Simulation summary

Crystal; Symmetry; Functional; Cell volume [Å³]; Number of formula units Z
ZrV2Se4; Cm, No. 8; r²SCAN; 297.4; 2
HfWO5; Amm2, No. 38; HSE06; 196.8; 2